Simulation summary

Formula & Symmetry & System & Functional & Remark & Magnetic moment [Bohr magnetons per atom] \\
\hline
eta-Mn$_{3}$N$_{2}$ & - & - & r²SCAN & - & 0.00 \\
ScHfAsP & R3m & - & r2SCAN+rVV10 & - & 0.00 \\
W-Cr-Rh compound W$_{2}$CrRh$_{9}$ & P4/mmm, tetragonal & - & r²SCAN & - & 0.21 \\
vanadium palladium telluride (VPd$_{5}$Te$_{2}$) & I4/mmm, tetragonal & - & PBEsol & - & 0.00 \\
BaSrMnTeO6 & F-43m & - & PBEsol & not the ground state & 0.50 \\
GeS$_{5}$Sc$_{2}$ & P6$_{3}$/mmc, hexagonal & - & r2SCAN+rVV10 & - & 0.00 \\
Ir-Ni compound IrNi$_{5}$ & P$\bar{6}$2m, hexagonal & at 8 GPa & r²SCAN & - & 0.76 \\
yttrium iron chloride (Y$_{4}$FeCl$_{4}$) & C2/c, monoclinic & - & r2SCAN+rVV10 & - & 0.00 \\